We ran vdW-DF-C09 on PbSnNb2O6 in P4/mmm and found that its unit cell volume is 132.4 Å³, its number of formula units Z is 1 and its volume per atom is 13.24 Å³.

We ran PET-OMAD-S+D3(BJ) (machine-learned potential) on wurtzite InSb and found that its unit cell volume (Z = 2) is 133.4 Å³.

When rhombohedral U2S3OCl4 in R3m is calculated with r²SCAN+D3(BJ), the unit-cell volume (hexagonal axes, Z = 3) is 776.0 Å³.

We ran PBEsol on orthorhombic Ga8PAs6Sb in Pmm2 and found that its unit-cell volume is 368.2 Å³ and its number of formula units Z is 1.